First-principles data

According to DFT (r2SCAN), BaSrGe (Pnma, no. 62) has a percent change in lattice parameter a per 1% change in volume of 0.39, an axial strain ε$_{b}$ (%) at a volume strain of 1% of 0.33 and a Δc/c (%) per 1% ΔV/V of 0.28.